crystal	symmetry	theory	result
BiAl2S4	P4/nnc	r2SCAN+rVV10	unit cell volume 669.2 Å³; number of formula units Z 4
BiVSiO₆	P1	r2SCAN+rVV10	unit cell volume (Z = 8) 913.0 Å³; volume per atom 12.68 Å³
PaPtP	Cc	r2SCAN meta-GGA	unit cell volume 229.6 Å³; number of formula units Z 4; volume per atom 19.13 Å³
BaRuP	P4/nmm	r2SCAN meta-GGA	unit cell volume 164.7 Å³; number of formula units Z 2; volume per atom 27.45 Å³
Cu₂HgIn₂S₅	C222₁	r2SCAN meta-GGA	unit cell volume (Z = 4) 883.2 Å³; volume per atom 22.08 Å³
LaPt₂Si₂	I4/mmm	r2SCAN meta-GGA	unit cell volume (Z = 2) 187.0 Å³
GeSb2Se2Te2	I-4m2	DFT-LDA	unit cell volume 379.2 Å³; number of formula units Z 2
Sb₂S₃	P3̄m1	optB86b-vdW	unit cell volume 123.8 Å³; number of atoms in the cell 5
ZnCd3Hg2S6	P1	Stillinger-Weber (force field)	unit cell volume (12 atoms) 288.5 Å³
V₂NiSi₂	P4/mbm	HSE06 hybrid DFT	unit cell volume (Z = 2) 122.7 Å³
Gd₃O₄Cl	Cmcm	r2SCAN meta-GGA	unit cell volume (32 atoms) 568.0 Å³
MnCoP	P6̄2m	MACE-MPA-0 (machine-learned potential)	unit cell volume (Z = 3) 100.9 Å³
B₆P	R3̄m	PET-MAD-S 1.6 (machine-learned potential)	unit cell volume (hexagonal axes) 366.5 Å³; number of atoms in the cell 42
AsF₃	R3m	r2SCAN+D4	unit cell volume (hexagonal axes, 12 atoms) 198.4 Å³
InNbO₄	P1̄	r2SCAN meta-GGA	unit cell volume 277.8 Å³; number of formula units Z 4
rutile VO2	P42/mnm	MACE-MPA-0 (machine-learned potential)	unit cell volume (Z = 2) 62.04 Å³
diamond-cubic Ge	Fd-3m	GFN1-xTB (tight binding)	unit cell volume (8 atoms) 195.1 Å³
RuCuZn	P4/nmm	r2SCAN meta-GGA	unit cell volume 77.21 Å³; number of atoms in the cell 6
EuIr₂Ge₂	I4/mmm	MACE-MPA-0 (machine-learned potential)	unit cell volume 189.0 Å³; number of formula units Z 2
Ni₂CoSe₄	C2/m	r2SCAN meta-GGA	unit cell volume (Z = 2) 233.7 Å³
MgFe₆As₄	P6̄m2	r2SCAN meta-GGA	unit cell volume (11 atoms) 157.0 Å³
LaAl₂SiSn	P3m1	DFT (PBEsol)	unit cell volume (Z = 1) 119.1 Å³
LaZnIn₂	P4/mmm	PET-OMat-S (machine-learned potential)	unit cell volume (4 atoms) 103.5 Å³; volume per atom 25.87 Å³
C17H14FIO2S	P-1	r2SCAN+rVV10	unit cell volume 748.8 Å³; number of formula units Z 2
PbSi₂	I4̄m2	DFT (PBE)	unit cell volume (Z = 4) 321.6 Å³
Pb₆S₂Te₃Se	Cm	r2SCAN meta-GGA	unit cell volume 748.9 Å³; number of atoms in the cell 24
Ho₂Fe₄Si₅	Ibam	DFT (PBE)	unit cell volume 630.1 Å³; number of atoms in the cell 44; volume per atom 14.32 Å³
ZnSnPAs	R3m	DFT-LDA	unit cell volume (hexagonal axes) 280.4 Å³; number of formula units Z 3; volume per atom 23.37 Å³
FePt₉Cu₂	P4/mmm	PET-OMat-S (machine-learned potential)	unit cell volume (12 atoms) 177.0 Å³
CoCuInAl	P4mm	PET-OMat-S (machine-learned potential)	unit cell volume (4 atoms) 57.39 Å³; volume per atom 14.35 Å³
La₂WN₃	Immm	r2SCAN meta-GGA	unit cell volume (12 atoms) 190.7 Å³
AgAu₅Se₃	C2/m	r2SCAN+rVV10	unit cell volume (Z = 16) 3171 Å³